Calculated properties

| compound | symmetry | method | unit-cell volume (Z = 4) [Å³] | volume per atom [Å³] |
|---|---|---|---|---|
| Ag3Cd3In2 | Fmmm | DFT-r2SCAN | 645.2 | 20.16 |